Computed values

trigonal Cu2Mg2Sr3As4 [P-3m1]
functional: DFT (r2SCAN)
energy above hull (E_hull): 7 meV/atom
cohesive energy (E_coh): 3.59 eV per atom
density ρ: 4.75 g/cm^3

triclinic MnCu2TlCl8 [P-1]
functional: r2SCAN+U+rVV10
energy above hull (E_hull): 79 meV/atom
density ρ: 3.87 g/cm^3
spin-orbit-corrected formation energy per atom: -0.925 eV per atom

Tl3MgHg2F9 [P-3m1]
functional: DFT (r2SCAN)
energy above hull (E_hull): 27 meV/atom
cohesive energy (E_coh): 3.29 eV per atom
density ρ: 8.11 g/cm^3
spin-orbit-corrected formation energy per atom: -2.124 eV per atom

orthorhombic CuAgF3 [Pbam]
functional: r2SCAN+U
energy above hull (E_hull): 5 meV/atom
density ρ: 6.08 g/cm^3